Formula, Space group, Functional, Result
orthorhombic HgBeS2, #31, r2SCAN, mean Bader basin volume (Hg) 22.8 Å³; mean Bader basin volume (Be) 2.1 Å³; mean Bader basin volume (S) 26.1 Å³
monoclinic Mn5S6, #12, r2SCAN, mean Bader basin volume (Mn) 10.6 Å³; mean Bader basin volume (S) 23.7 Å³
monoclinic C10H6N8, #14, r²SCAN+rVV10, mean Bader basin volume (C) 8.3 Å³; mean Bader basin volume (H) 5.6 Å³; mean Bader basin volume (N) 14.7 Å³
NiPt, Pmmm, r2SCAN, mean Bader basin volume (Ni) 10.3 Å³; mean Bader basin volume (Pt) 16.1 Å³